DFT results

Calculations on Sr$_{2}$ZnBiN [P2$_{1}$/m] with r2SCAN+rVV10 yield a computed minimum vertical band gap in the presence of SOC of 0.51 eV.

With r2SCAN+rVV10, we obtain for BaS$_{3}$ [P$\bar{4}$2$_{1}$m] a shear elastic modulus of 26 GPa and a Young's modulus of 65 GPa.